Simulation summary

rubidium tin bromide in Pnma, start: r²SCAN by G₀W₀@r2SCAN -> least direct gap by G0W0 from r2SCAN 2.52 eV, excess of the least direct gap over the band gap by G0W0 from r2SCAN 0.00 eV
Zn3BeS4 in I-42m, start: r²SCAN by G₀W₀@r2SCAN -> least direct gap by G0W0 from r2SCAN 4.34 eV, excess of the least direct gap over the band gap by G0W0 from r2SCAN 0.00 eV
Li3GaSiO5 in Pna21, start: r²SCAN by G₀W₀@r2SCAN -> least direct gap by G0W0 from r2SCAN 7.49 eV, excess of the least direct gap over the band gap by G0W0 from r2SCAN 0.16 eV
Cd2Ge2As3P in C2 by G₀W₀@r2SCAN -> least direct gap by G0W0 from r2SCAN 0.67 eV, excess of the least direct gap over the band gap by G0W0 from r2SCAN 0.00 eV